{"formula": "HfIr3(110)/bcc W(110) stack", "xc": "r2SCAN+rVV10", "work of separation W_sep [J/m^2]": 5.87, "minimum distance across the interface d_min [Å]": 2.52, "contact potential V_c [eV]": -0.230}
{"formula": "MnRh2Ir", "sg": "I4/mmm", "xc": "DFT-r2SCAN", "DOS at the Fermi level [per eV per atom]": 0.87}